DFT results

Calculations on InAl4BP6 (space group P3m1) with r2SCAN yield a lowest optical phonon at the zone centre (negative if imaginary) of 49.72 cm⁻¹.

Calculations on LuTi2Ga4 (space group I4/mmm) (+3.6% uniaxial strain along [001]) with HSE06 yield a lowest optical phonon at the zone centre (negative if imaginary) of 65.07 cm⁻¹.

Calculations on C2HgN2S2 (space group C2/m) (at 0.5 GPa) with rVV10 yield a lowest optical phonon at the zone centre (negative if imaginary) of 34.84 cm⁻¹.

With r2SCAN, we obtain for Al3B2As5 (space group Imm2) (+3% biaxial strain in the (100) plane, other dimensions held) a lowest optical phonon at the zone centre (negative if imaginary) of 85.42 cm⁻¹.

With EAM (force field), we obtain for Ta4Mo (space group I4/m) a lowest optical phonon at the zone centre (negative if imaginary) of 102.6 cm⁻¹.

Calculations on AgInGa4S4Se4 (space group P-42m) (+0.75% shear strain between [110] and [001]) with HSE06 yield a lowest optical phonon at the zone centre (negative if imaginary) of 41.02 cm⁻¹.

With Stillinger-Weber (force field), we obtain for Cd2ZnSeTe2 (space group I-4m2) (+1.2% shear strain between [001] and [100]) a lowest optical phonon at the zone centre (negative if imaginary) of 64.42 cm⁻¹.

Calculations on Ca4Au4Si3Ge (space group R3) with MACE-MPA-0 (machine-learned potential) yield a lowest optical phonon at the zone centre (negative if imaginary) of 34.28 cm⁻¹.

Calculations on MgLa2Y (space group P4mm) (+0.8% biaxial strain in the (001) plane) with MACE-MPA-0 (machine-learned potential) yield a lowest optical phonon at the zone centre (negative if imaginary) of 60.54 cm⁻¹.

With PET-OMat-S (machine-learned potential), we obtain for SrCa2F6 (space group P-31m) (-0.8% biaxial strain in the (0001) plane) a lowest optical phonon at the zone centre (negative if imaginary) of 88.14 cm⁻¹.

Calculations on ordered In0.5Ga0.5P (space group Cmmm) (at 3 GPa) with N12 yield a lowest optical phonon at the zone centre (negative if imaginary) of 49.43 cm⁻¹, a mean electronic relative permittivity of 8.991 and a long-wavelength refractive index (mean over directions) of 2.998.

With PBEsol, we obtain for ordered Al0.8Ga0.2P0.2As0.8 (space group R3m) a lowest optical phonon at the zone centre (negative if imaginary) of 47.50 cm⁻¹.

With r2SCAN, we obtain for CaMgO2 (space group Pmmn) (+0.8% biaxial strain in the (001) plane) a lowest optical phonon at the zone centre (negative if imaginary) of 57.14 cm⁻¹, a mean electronic relative permittivity of 3.373 and a long-wavelength refractive index (mean over directions) of 1.837.

Calculations on Mn2AlGe (space group I4mm) (+2% uniaxial strain along [110]) with SevenNet-l3i5 (machine-learned potential) yield a lowest optical phonon at the zone centre (negative if imaginary) of 70.95 cm⁻¹.

Calculations on ordered Sn0.125Ge0.125Si0.75 (space group P3m1) with PBEsol yield a lowest optical phonon at the zone centre (negative if imaginary) of 51.80 cm⁻¹.

Calculations on ordered Sn0.5Ge1.5C (space group P3m1) (at 2.5 GPa) with LDA yield a lowest optical phonon at the zone centre (negative if imaginary) of 69.02 cm⁻¹.

Calculations on ordered Mg0.4Hg0.2Zn0.4O (space group R3m) with PBEsol yield a lowest optical phonon at the zone centre (negative if imaginary) of 22.50 cm⁻¹.

Calculations on BaZn2Al (space group R-3m) with PET-MAD-S 1.6 (machine-learned potential) yield a lowest optical phonon at the zone centre (negative if imaginary) of 75.40 cm⁻¹.

With PET-MAD-S 1.6 (machine-learned potential), we obtain for Pb3GeS4 (space group R-3m) a lowest optical phonon at the zone centre (negative if imaginary) of -70.46 cm⁻¹.

With rVV10, we obtain for ZrHf2S2Se4 (space group C2) a lowest optical phonon at the zone centre (negative if imaginary) of 51.58 cm⁻¹.

With PBEsol, we obtain for Mg3BN3 (space group P4/mmm) (at 8 GPa) a lowest optical phonon at the zone centre (negative if imaginary) of 142.7 cm⁻¹, a mean lattice thermal conductivity at 300 K of 26.02 W/(m K), a lattice thermal conductivity across the c axis at 300 K of 30.77 W/(m K), a lattice thermal conductivity along the c axis at 300 K of 16.51 W/(m K) and a mean lattice thermal conductivity at 300 K with a single isotope of each element of 27.16 W/(m K).

With r2SCAN, we obtain for MgNb2Ni3 (space group P4/mmm) a lowest optical phonon at the zone centre (negative if imaginary) of 97.47 cm⁻¹.

Calculations on MgSnP2O8 (space group C2/m) (-0.5% biaxial strain in the (100) plane) with r2SCAN yield a lowest optical phonon at the zone centre (negative if imaginary) of 157.9 cm⁻¹, a mean electronic relative permittivity of 2.890 and a long-wavelength refractive index (mean over directions) of 1.700.

Calculations on In5AsSb4 (space group I-4) with PBEsol yield a lowest optical phonon at the zone centre (negative if imaginary) of 47.36 cm⁻¹.

Calculations on ordered HgS0.5Se0.25Te0.25 (space group R3m) with PBEsol yield a lowest optical phonon at the zone centre (negative if imaginary) of 16.32 cm⁻¹.

Calculations on Al2CS (space group I-42d) with PBEsol yield a lowest optical phonon at the zone centre (negative if imaginary) of 183.6 cm⁻¹, a mean electronic relative permittivity of 6.695, a long-wavelength refractive index (mean over directions) of 2.587 and a birefringence (extraordinary less ordinary index) of -0.069.

Calculations on Pt4BP (space group P4/mmm) with PBEsol yield a lowest optical phonon at the zone centre (negative if imaginary) of 27.43 cm⁻¹.

With PBEsol, we obtain for AgInSO5 (space group C2/c) a lowest optical phonon at the zone centre (negative if imaginary) of -47.72 cm⁻¹, a mean electronic relative permittivity of 3.630 and a long-wavelength refractive index (mean over directions) of 1.905.

Calculations on SnZnSe2 (space group P63mc) (on the lattice of SnZnS2) with r2SCAN+rVV10 yield a lowest optical phonon at the zone centre (negative if imaginary) of 21.19 cm⁻¹.

With MACE-MPA-0 (machine-learned potential), we obtain for IrPt4 (space group I4/m) (-1% uniaxial strain along [110]) a lowest optical phonon at the zone centre (negative if imaginary) of 88.14 cm⁻¹.

Calculations on ReCoGe (space group P63/mmc) with r2SCAN yield a lowest optical phonon at the zone centre (negative if imaginary) of -47.20 cm⁻¹.

Calculations on MgPt6Al (space group P4/mmm) with MACE-MPA-0 (machine-learned potential) yield a lowest optical phonon at the zone centre (negative if imaginary) of 69.24 cm⁻¹.